With r²SCAN, we obtain for Tl$_{2}$Cd$_{3}$F$_{8}$ [C2/m] a V/N of 19.2 Å³ per atom.
With r2SCAN+rVV10, we obtain for HfS$_{2}$(0001) on Ba$_{3}$P$_{4}$(010) a work of separation W$_{sep}$ of 0.59 J/m2, a shortest distance across the interface of 3.07 Å and an interface dipole Δ of 2.20 eV.
Calculations on PtTiGa [P63/mmc] with HSE06 yield a theoretical bandgap of 0.00 eV.
With r²SCAN, we obtain for NiAuIn$_{2}$ [R3m] a density of states within about 0.2 eV of the Fermi energy of 0.470 states/eV per atom and a ⟨v$_{F}$⟩ of 6.510 10⁵ m/s.
Calculations on a random alloy of CuGa0.375B0.625Se2 [I-42d] with r²SCAN yield a V/N of 18.7 Å³ per atom.
Calculations on Nb$_{8}$Co$_{12}$GaSiGe$_{2}$ [P3m1] with GGA-PBEsol yield a density of states within about 0.4 eV of the Fermi energy of 1.173 states/eV per atom and an excess enthalpy over a mechanical mixture of P$\bar{6}$m2 Nb$_{4}$Co$_{6}$SiGe and P$\bar{6}$m2 Nb$_{4}$Co$_{6}$GaGe of -0.367 meV per atom.
Calculations on Be2Ge2PAs3 [C2] with r2SCAN+D3(BJ) yield a conduction-band effective mass of 0.32 m0.
With r²SCAN, we obtain for the NbN (10$\bar{1}$1) surface [P$\bar{6}$2m] a surface energy γ of 2.42 J/m2.
Experiment gives TiBe12 (I4/mmm) a shear modulus of 127 GPa (ceramic, ultrasonic velocity), a Young's modulus of 282 GPa (D2b) and a Poisson's ratio of 0.099 (D2b). With BEEF-vdW, we obtain for tetragonal TiBe$_{12}$ a modulus of elasticity in shear (isotropic) of 137 GPa, an E$_{iso}$ of 304 GPa, an orientation-averaged Poisson's ratio of 0.107, a C$_{11}$ of 361 GPa, a C$_{12}$ of 0.4 GPa and a C$_{13}$ of 35.6 GPa.
With r²SCAN, we obtain for Fe$_{10}$GaB$_{3}$ [Fm$\bar{3}$m] an incompressibility of 183 GPa.
With r²SCAN, we obtain for NaLiNb2O4 [P-3m1] a distance to the convex hull of 3 meV per atom, a cohesion energy of 5.89 eV/atom and a D$_{calc}$ of 5.69 g/cm^3.
With HSE06 + SOC, we obtain for holes in LaHO [P4/nmm] a thermoelectric power at 900 K and a carrier density of 1e+18 cm⁻³ of 630 uV/K, a thermoelectric power at 900 K and a carrier density of 1e+19 cm⁻³ of 432 uV/K and a thermoelectric power at 900 K and a carrier density of 1e+20 cm⁻³ of 240 uV/K.
Calculations on TiFePb [Cmcm] with GGA-PBEsol yield a V/N of 16.1 Å³ per atom.
With r2SCAN+U, we obtain for CuRhO$_{3}$ [Cmmm] a theoretical bandgap of 0.00 eV.
Calculations on La$_{2}$Fe$_{12}$Si$_{7}$ [P$\bar{6}$] with r²SCAN yield a shortest Fe–Si distance of 2.30 Å, a shortest La–Fe distance of 2.93 Å and a shortest La–Si distance of 3.03 Å.
Calculations on Ce$_{2}$UN$_{4}$ [Pbam] with HSE06 yield a theoretical minimum direct energy gap of 1.05 eV.
Calculations on HgB$_{4}$O$_{6}$F$_{2}$ [P$\bar{1}$] with r2SCAN shifted to the HSE06 gap yield a refractive index n for 589 nm light polarised almost normal to the a–b plane of 1.54, a refractive index for 589 nm light polarised at an angle of 56° to the b-axis of 1.63 and a 589 nm refractive index along an indicatrix axis inclined at 29° to a of 1.71.
With r2SCAN+U, we obtain for Na$_{2}$Co(SeO$_{4}$)$_{2}$ [P$\bar{1}$] a net spin moment of 0.00 μ_B/atom.
Calculations on LuOsB$_{4}$ [Pbam] with r²SCAN yield an elastic constant C$_{44}$ of 166 GPa, an elastic constant C$_{55}$ of 178 GPa and an elastic constant C$_{66}$ of 232 GPa.
With r2SCAN+rVV10, we obtain for F-43m CdS(110) on F-43m AlP(100) a shortest distance across the interface of 2.16 Å and an interface dipole Δ of -1.02 eV.
Calculations on YRuB$_{2}$ [Pnma] with r²SCAN yield a first-neighbor distance r(B–B) of 1.75 Å, a shortest Ru–B distance of 2.23 Å and a shortest Y–B distance of 2.63 Å.
Calculations on Li3CeBi2S6 [C2/m] with r²SCAN yield a distance to the convex hull of 8 meV per atom, a cohesion energy of 3.84 eV/atom and a D$_{calc}$ of 4.86 g/cm^3.
With r2SCAN + SOC, we obtain for KTaWO$_{6}$ [Ima2] an electronic band gap at the r2SCAN+SOC level of 3.69 eV.
Calculations on TiAlO3 [Pnma] with BEEF-vdW yield a net spin moment of 0.20 μ_B/atom.
Calculations on Y$_{6}$Pt$_{2}$Sn [Immm] with r²SCAN yield a shortest Y–Pt distance of 2.76 Å and a shortest Y–Sn distance of 3.14 Å.
Calculations on KZnInBr$_{4}$ [P2$_{1}$/m] with r2SCAN+rVV10 yield a V/N of 31.7 Å³ per atom.
Calculations on BaScBi$_{2}$ [C2/m] with r2SCAN+rVV10 yield a V/N of 35.7 Å³ per atom.
Calculations on Ir$_{3}$Zn$_{7}$ [C2/m] with r²SCAN yield a N(E$_{F}$) with SOC of 0.27 per eV per atom and an E$_{coh}$ with spin-orbit coupling of 3.18 eV/atom.
With r²SCAN, we obtain for YMo$_{2}$Fe$_{2}$ [I4/mmm] a real permittivity ε′ at 633 nm of 14 and an optical dielectric constant (imaginary part, 633 nm) of 26.
With HSE06, we obtain for InB$_{3}$N$_{2}$Sb$_{2}$ [P$\bar{4}$m2] (remark: without LO-TO splitting) a highest Γ-point phonon frequency of 734 cm⁻¹.
With r2SCAN+rVV10 with HSE06 band edges, we obtain for Fm-3m PbF2(111) on Fm-3m Rb2Se(111) a valence band discontinuity ΔE$_{v}$ (positive if higher in PbF$_{2}$) of -2.30 eV and a conduction band discontinuity ΔE$_{c}$ (positive if higher in PbF$_{2}$) of 0.500 eV.
Calculations on AgHgPO$_{4}$ [Fdd2] with r2SCAN shifted to the HSE06 gap yield an index of refraction along a at a wavelength of 589 nm of 2.05, a refractive index at 589 nm for light polarized along b of 2.05 and a refractive index n in the crystallographic c direction at λ = 589 nm of 1.98.